At the r²SCAN+rVV10 level, Cl3 Ge1 Mg1 P1 (Pm, no. 6) shows a heat of formation of -1.3 eV/atom.
According to r2SCAN, ScAlAs2 (P-4m2) has an effective mass of electrons of 0.48 m_0.
According to r2SCAN, H1 Li1 Pd1 (P4/mmm, no. 123) has a heat of formation of -0.4 eV/atom.
At the PBEsol level, NaBaNiGa (Cmcm) (wavelength: 633, thickness: 10) shows a b* value of 10, a C*ab of 10, a flat-surface absorptance averaged over the solar spectrum of 42 %, a luminous transmittance in daylight (10 nm film) of 45 %, a hyperbolic bandwidth of 0.00 eV and an absolute reflectance anisotropy between polarizations at 633 nm of 12 points.